crystal  symmetry  system  functional  remark  result
ordered Sr₀.₂₅Ca₀.₇₅Te  Cmmm, orthorhombic  mobile holes (h⁺)  r2SCAN+SOC  -  highest power factor over relaxation time (300 K) 5.1 ×10¹⁰ W/(m K² s); highest power factor over relaxation time (600 K) 14 ×10¹⁰ W/(m K² s); highest power factor over relaxation time (900 K) 24 ×10¹⁰ W/(m K² s)
ordered AlAs₀.₅Sb₀.₅  R-3m, rhombohedral  -  r2SCAN+SOC  -  density of states within about 0.4 eV of the Fermi level 0.329 states/eV per atom
Ga₆Sr₅O₁₄  P2₁/c, monoclinic  Si-for-Ga substitution (SiGa), crystallographic site 4e, x/a = 0.39, y/b = 0.06, z/c = 0.21  r2SCAN with HSE06 band edges  -  transition level above valence band (+1/0) 4.72 eV; transition level below conduction band (+1/0) 0.04 eV
amorphous ZnSnO3  -  F on O's site, mean over sites, Fermi level at the valence band's top, against F2 molecules and O2 molecules  HSE06  this method failed its lab check; a learned potential made the glass; only 1 of 6 sites gave a value; the carrier often lies away from the defect  formation energy (charge -1) 2.94 eV
TaInZn₂N₄  Pmn2₁, orthorhombic  -  HSE06  -  calculated band gap 3.0 eV
NaFe₂HP₂O₈  P-1, triclinic  -  r2SCAN+U  -  elastic constant (C24) 6.2 GPa; elastic constant (C25) -1.0 GPa; elastic constant (C26) 9.5 GPa; elastic constant (C34) 1.3 GPa; elastic constant (C35) -8.4 GPa; elastic constant (C36) 1.5 GPa
tetragonal MoMgSr₂O₆  -  Mo antisite on the Mg site (MoMg)  r2SCAN with HSE06 band edges  further charges may be stable  transition level above valence band (+4/+3) 2.97 eV; transition level below conduction band (+4/+3) 0.57 eV; transition level above valence band (+3/+1) 3.26 eV; transition level below conduction band (+3/+1) 0.28 eV
monoclinic MgBa₂Si₂O₇(001) surface  -  O-terminated, with Ba and SiO beneath, from the bulk band edges  r²SCAN  -  surface electron affinity 1.1 eV